Simulation summary

| formula | symmetry | system | method | remark | result |
|---|---|---|---|---|---|
| (100) Ca$_{3}$SrO$_{4}$ surface | Pm-3m | - | r²SCAN | with the H2O split | adsorption energy of H2O on a metal or metalloid ion -1.21 eV; adsorption energy of H2O on a metal or metalloid ion less that of NH3 -0.66 eV |
| (100) UGeO$_{4}$ surface | I4$_{1}$/amd | on: cation | r2SCAN+U | - | adsorption energy of H2O on a metal or metalloid ion -0.71 eV |
| (110) Sn$_{2}$Ti$_{3}$O$_{10}$ surface | P-42$_{1}$m | on: cation | r²SCAN | with the H2O split | adsorption energy of H2O on a metal or metalloid ion -2.13 eV; adsorption energy of H2O on a metal or metalloid ion less that of NH3 -0.23 eV |